| crystal | symmetry | functional | result |
|---|---|---|---|
| Lu2S (lutetium sulfide) | P4/nmm | MACE-MPA-0 (machine-learned potential) | volume of the unit cell 140.8 Å³; number of atoms in the cell 6 |
| SrGePN3 | C2 | r2SCAN | volume of the unit cell 324.0 Å³; number of atoms in the cell 24 |
| TlCdRhI6 (thallium cadmium rhodium iodide) | P312 | r2SCAN+D3(BJ)-ATM+SOC | unit-cell volume 344.0 Å³; number of formula units Z 1; volume per atom 38.23 Å³ |
| Ca2Cu6P5 (calcium copper phosphide) | I4/mmm | PBE | volume of the unit cell 397.2 Å³; number of atoms in the cell 26 |